DFT results

compound; symmetry; method; result
ordered MgAs0.75P1.25; P1; GGA-PBEsol; unit cell volume (12 atoms) 292.2 Å³
CaAg2GeS4; I-42m; r²SCAN; "unit cell volume (Z = 2) 346.1 Å³; volume per atom 21.63 Å³"
Ta-Nb-Pt compound Ta2NbPt; Fm-3m; rMS-RPBEl; "unit cell volume 270.0 Å³; number of atoms in the cell 16; volume per atom 16.87 Å³"
Zr4SiCN4; R3m; r²SCAN; unit cell volume (hexagonal axes, Z = 6) 707.4 Å³